Simulation summary

DFT-HSE06 run on Ga5As3Se3 (Pmm2), point defect H(i) finished: (1+/0) defect level above the top of the valence band = 1.46 eV, (1+/0) defect level below the bottom of the conduction band = 0.01 eV, (0/1−) defect level above the top of the valence band = 1.47 eV, (0/1−) defect level below the bottom of the conduction band = 0.00 eV
DFT-HSE06 run on HfO2 (Pca21), Ti on Hf's site next to a vacancy of O finished: (2+/1+) defect level above the top of the valence band = 3.38 eV, (2+/1+) defect level below the bottom of the conduction band = 2.70 eV, (1+/1−) defect level above the top of the valence band = 4.22 eV, (1+/1−) defect level below the bottom of the conduction band = 1.87 eV, (1−/2−) defect level above the top of the valence band = 5.17 eV, (1−/2−) defect level below the bottom of the conduction band = 0.92 eV
DFT-HSE06 run on PtGeSe (Pca2_1), point defect I(Se) (remark: further charges may be stable) finished: (1+/0) defect level above the top of the valence band = 0.85 eV, (1+/0) defect level below the bottom of the conduction band = 0.00 eV
r2SCAN with HSE06 band edges run on aragonite (calcium carbonate), point defect H(i) finished: (1+/1−) defect level above the top of the valence band = 3.63 eV, (1+/1−) defect level below the bottom of the conduction band = 2.58 eV
r2SCAN with HSE06 band edges run on NdBi2O4I (P4/mmm), Co on Nd's site (remark: further charges may be stable; 4f levels left out) finished: (1+/0) defect level above the top of the valence band = 0.53 eV, (1+/0) defect level below the bottom of the conduction band = 1.52 eV, (0/1−) defect level above the top of the valence band = 0.78 eV, (0/1−) defect level below the bottom of the conduction band = 1.26 eV
r2SCAN+rVV10 with HSE06 band edges run on Mg2CdSeS2 (Cmc2_1), point defect H(i) finished: (1+/1−) defect level above the top of the valence band = 2.22 eV, (1+/1−) defect level below the bottom of the conduction band = 1.22 eV
DFT-HSE06 run on CaSnF6 (R-3), point defect F(i) finished: (1+/0) defect level above the top of the valence band = 1.15 eV, (1+/0) defect level below the bottom of the conduction band = 7.00 eV, (0/1−) defect level above the top of the valence band = 2.90 eV, (0/1−) defect level below the bottom of the conduction band = 5.25 eV
DFT-r2SCAN run on aluminum nitride, Vac(Al)-Zr(Al) associate (remark: at or just beyond a band edge in HSE06) finished: (2−/3−) defect level above the top of the valence band = 5.33 eV